Calculated properties

Within r2SCAN+rVV10, Ba<sub>2</sub>SrCaSe<sub>4</sub> in #10 is found to have an energy above the hull (EAH) of 31 meV atom⁻¹, an E<sub>coh</sub> of 4.77 eV atom⁻¹ and a theoretical density of 4.67 g/cm³.

When PbCu3V2O8Cl2 (Ibam) is measured, the density is 4.97 g/cm³ (leningradite, single crystal, calculated from X-ray cell). Within r2SCAN+U, leningradite PbCu<sub>3</sub>V<sub>2</sub>O<sub>8</sub>Cl<sub>2</sub> is found to have an energy above the hull (EAH) of 0.0 meV atom⁻¹, a theoretical density of 4.99 g/cm³ and a formation enthalpy with spin-orbit coupling of -1.580 eV atom⁻¹.

Ba4PoO6 in R-3c was studied in DFT (r2SCAN), where its energy above the hull (EAH) equals 8 meV atom⁻¹, its E<sub>coh</sub> equals 4.88 eV atom⁻¹, its theoretical density equals 6.69 g/cm³ and its formation enthalpy with spin-orbit coupling equals -2.336 eV atom⁻¹.

KRhCdH<sub>6</sub> in #149 was studied in DFT (r2SCAN), where its energy above the hull (EAH) equals 0.0 meV atom⁻¹, its E<sub>coh</sub> equals 2.60 eV atom⁻¹ and its theoretical density equals 3.67 g/cm³.

Within r2SCAN+rVV10, Cs<sub>3</sub>TmY<sub>2</sub>Te<sub>6</sub> in #12 (remark: 4f levels left out) is found to have an energy above the hull (EAH) of 2 meV atom⁻¹, a theoretical density of 5.43 g/cm³ and a formation enthalpy with spin-orbit coupling of -1.646 eV atom⁻¹.

Within r2SCAN+rVV10, C<sub>5</sub>H<sub>10</sub>Ag<sub>2</sub>N<sub>4</sub>S<sub>2</sub> in #13 is found to have an energy above the hull (EAH) of 178 meV atom⁻¹, an E<sub>coh</sub> of 4.14 eV atom⁻¹ and a theoretical density of 2.59 g/cm³.

Within DFT (r2SCAN), RbBeScO<sub>3</sub> in #11 is found to have an energy above the hull (EAH) of 31 meV atom⁻¹, an E<sub>coh</sub> of 5.77 eV atom⁻¹ and a theoretical density of 3.70 g/cm³.

La<sub>2</sub>MnSbO<sub>7</sub> in #74 was studied in r2SCAN+U, where its energy above the hull (EAH) equals 28 meV atom⁻¹, its theoretical density equals 6.34 g/cm³ and its formation enthalpy with spin-orbit coupling equals -2.800 eV atom⁻¹.

Within DFT (r2SCAN), CsZnRhF6 in Imma is found to have an energy above the hull (EAH) of 0.0 meV atom⁻¹, an E<sub>coh</sub> of 3.85 eV atom⁻¹ and a theoretical density of 4.84 g/cm³.

Within r2SCAN+rVV10, BiClF<sub>8</sub> in #2 is found to have an energy above the hull (EAH) of 0.0 meV atom⁻¹, an E<sub>coh</sub> of 2.60 eV atom⁻¹, a theoretical density of 4.56 g/cm³ and a formation enthalpy with spin-orbit coupling of -1.456 eV atom⁻¹.

K<sub>2</sub>AgFeF<sub>6</sub> in #225 was studied in r2SCAN+U, where its energy above the hull (EAH) equals 19 meV atom⁻¹ and its theoretical density equals 3.75 g/cm³.

K2NaPuCl6 in P21/c was studied in r2SCAN+U, where its energy above the hull (EAH) equals 23 meV atom⁻¹ and its theoretical density equals 3.17 g/cm³.

C2H8Br3CuNO in P-1 was studied in r2SCAN+rVV10, where its energy above the hull (EAH) equals 91 meV atom⁻¹, its E<sub>coh</sub> equals 3.61 eV atom⁻¹ and its theoretical density equals 3.01 g/cm³.

Within r2SCAN+rVV10, KAcSnS<sub>3</sub> in #11 is found to have an energy above the hull (EAH) of 84 meV atom⁻¹, an E<sub>coh</sub> of 4.47 eV atom⁻¹, a theoretical density of 4.14 g/cm³ and a formation enthalpy with spin-orbit coupling of -1.551 eV atom⁻¹.

Within DFT (r2SCAN), LaYTeO<sub>6</sub> in #163 is found to have an energy above the hull (EAH) of 81 meV atom⁻¹, an E<sub>coh</sub> of 5.72 eV atom⁻¹, a theoretical density of 5.58 g/cm³ and a formation enthalpy with spin-orbit coupling of -2.676 eV atom⁻¹.

Within r2SCAN+U, Cu<sub>3</sub>Mn(SeO<sub>3</sub>)<sub>4</sub> in #2 is found to have an energy above the hull (EAH) of 26 meV atom⁻¹ and a theoretical density of 5.28 g/cm³.

C2H9CoNO7P2 in P-1 was studied in r2SCAN+U+rVV10, where its energy above the hull (EAH) equals 89 meV atom⁻¹ and its theoretical density equals 2.42 g/cm³.

Within DFT (r2SCAN), Pd<sub>3</sub>V<sub>2</sub>S<sub>8</sub> in #55 is found to have an energy above the hull (EAH) of 39 meV atom⁻¹, an E<sub>coh</sub> of 4.15 eV atom⁻¹ and a theoretical density of 4.48 g/cm³.

Within r2SCAN+rVV10, Na<sub>2</sub>CuNbS<sub>4</sub> in #111 is found to have an energy above the hull (EAH) of 76 meV atom⁻¹, an E<sub>coh</sub> of 4.21 eV atom⁻¹ and a theoretical density of 2.15 g/cm³.

Within r2SCAN+U, K<sub>3</sub>V<sub>3</sub>O<sub>8</sub> in #164 is found to have an energy above the hull (EAH) of 0.0 meV atom⁻¹ and a theoretical density of 3.25 g/cm³.

Mg<sub>4</sub>GeS<sub>6</sub> in #9 was studied in DFT (r2SCAN), where its energy above the hull (EAH) equals 60 meV atom⁻¹, its E<sub>coh</sub> equals 3.88 eV atom⁻¹ and its theoretical density equals 2.47 g/cm³.

Within DFT (r2SCAN), Ca<sub>6</sub>N<sub>3</sub>IBr<sub>2</sub> in #164 is found to have an energy above the hull (EAH) of 4 meV atom⁻¹, an E<sub>coh</sub> of 4.12 eV atom⁻¹, a theoretical density of 3.72 g/cm³ and a formation enthalpy with spin-orbit coupling of -1.547 eV atom⁻¹.

Sr<sub>3</sub>PbS<sub>4</sub> in #47 was studied in r2SCAN+rVV10, where its energy above the hull (EAH) equals 8 meV atom⁻¹, its E<sub>coh</sub> equals 4.69 eV atom⁻¹, its theoretical density equals 4.60 g/cm³ and its formation enthalpy with spin-orbit coupling equals -2.003 eV atom⁻¹.

Within r2SCAN+rVV10, C<sub>12</sub>H<sub>12</sub>Br<sub>2</sub>N<sub>4</sub>O<sub>3</sub> in #4 is found to have an energy above the hull (EAH) of 264 meV atom⁻¹, an E<sub>coh</sub> of 4.81 eV atom⁻¹ and a theoretical density of 2.06 g/cm³.

La<sub>6</sub>TeO<sub>12</sub> in #148 was studied in DFT (r2SCAN), where its energy above the hull (EAH) equals 0.0 meV atom⁻¹, its E<sub>coh</sub> equals 6.43 eV atom⁻¹, its theoretical density equals 6.23 g/cm³ and its formation enthalpy with spin-orbit coupling equals -3.268 eV atom⁻¹.

Measurements on MnTiO3 (pyrophanite, R-3) find a density of 4.54 g/cm³ (specific gravity of mineral). Within r2SCAN+U, MnTiO<sub>3</sub> in #63 is found to have an energy above the hull (EAH) of 86 meV atom⁻¹ and a theoretical density of 3.27 g/cm³.

Ca<sub>2</sub>AcSbO<sub>6</sub> in #7 was studied in DFT (r2SCAN), where its energy above the hull (EAH) equals 0.0 meV atom⁻¹, its E<sub>coh</sub> equals 5.64 eV atom⁻¹, its theoretical density equals 6.22 g/cm³ and its formation enthalpy with spin-orbit coupling equals -2.904 eV atom⁻¹.

Rb<sub>2</sub>HfO<sub>3</sub> in #63 was studied in DFT (r2SCAN), where its energy above the hull (EAH) equals 0.0 meV atom⁻¹, its E<sub>coh</sub> equals 5.43 eV atom⁻¹, its theoretical density equals 5.69 g/cm³ and its formation enthalpy with spin-orbit coupling equals -2.697 eV atom⁻¹.

PbNp(PO<sub>4</sub>)<sub>2</sub> in #148 was studied in r2SCAN+U, where its energy above the hull (EAH) equals 18 meV atom⁻¹ and its theoretical density equals 6.63 g/cm³.

Experimentally, Ba2SiS4 (orthorhombic, Pnma) has a density of 3.93 g/cm³ (X-ray density). Ba<sub>2</sub>SiS<sub>4</sub> in #11 was studied in r2SCAN+rVV10, where its energy above the hull (EAH) equals 0.0 meV atom⁻¹, its E<sub>coh</sub> equals 5.00 eV atom⁻¹ and its theoretical density equals 3.84 g/cm³.

ZnIn2SnF6 in R-3 was studied in DFT (r2SCAN), where its energy above the hull (EAH) equals 113 meV atom⁻¹, its E<sub>coh</sub> equals 3.64 eV atom⁻¹, its theoretical density equals 5.47 g/cm³ and its formation enthalpy with spin-orbit coupling equals -2.157 eV atom⁻¹.

Within DFT (r2SCAN), LiRa<sub>3</sub>IrO<sub>6</sub> in #15 is found to have an energy above the hull (EAH) of 0.0 meV atom⁻¹, an E<sub>coh</sub> of 4.88 eV atom⁻¹, a theoretical density of 8.84 g/cm³ and a formation enthalpy with spin-orbit coupling of -2.144 eV atom⁻¹.